Electrons in the conduction band of thallium copper tantalum sulfide TlCu2TaS4 (Ama2) was studied in r2SCAN with spin–orbit coupling, where its Seebeck coefficient at 600 K (doping 1e+18 per cm³) equals -684 μV/K, its Seebeck coefficient at 600 K (doping 1e+19 per cm³) equals -486 μV/K, its Seebeck coefficient at 600 K (doping 1e+20 per cm³) equals -292 μV/K and its Seebeck coefficient at 600 K (doping 1e+21 per cm³) equals -121 μV/K. Within HSE06 with spin–orbit coupling, electrons in Ba2Bi2O2Se3 (C2/m) is found to have a Seebeck coefficient at 600 K (doping 1e+18 per cm³) of -628 μV/K, a Seebeck coefficient at 600 K (doping 1e+19 per cm³) of -430 μV/K, a Seebeck coefficient at 600 K (doping 1e+20 per cm³) of -232 μV/K and a Seebeck coefficient at 600 K (doping 1e+21 per cm³) of -43 μV/K. Within r2SCAN with spin–orbit coupling, electrons in the conduction band of half-Heusler VCoSn (remark: The undoped crystal's own electrons and holes change the coefficient by 10 μV/K or more up to 10¹⁸ per cm³ at 600 K and up to 10¹⁹ at 900 K, and the second set's often at heavier doping and lower temperature too. Those values hang on the gap, and on giving electrons and holes the same relaxation time) is found to have a Seebeck coefficient at 600 K (doping 1e+18 per cm³) of -643 μV/K, a Seebeck coefficient at 600 K (doping 1e+19 per cm³) of -463 μV/K, a Seebeck coefficient at 600 K (doping 1e+20 per cm³) of -273 μV/K and a Seebeck coefficient at 600 K (doping 1e+21 per cm³) of -133 μV/K. Within r2SCAN with spin–orbit coupling, holes in CdTe (P6422) (remark: The undoped crystal's own electrons and holes change the coefficient by 10 μV/K or more up to 10¹⁹ per cm³ at 900 K, and the second set's often at heavier doping and lower temperature too. Those values hang on the gap, and on giving electrons and holes the same relaxation time. r2SCAN usually makes a gap too narrow. HSE06 gives these bands a gap of 0.81 eV) is found to have a Seebeck coefficient at 600 K (doping 1e+18 per cm³) of 552 μV/K, a Seebeck coefficient at 600 K (doping 1e+19 per cm³) of 363 μV/K, a Seebeck coefficient at 600 K (doping 1e+20 per cm³) of 173 μV/K and a Seebeck coefficient at 600 K (doping 1e+21 per cm³) of 44 μV/K.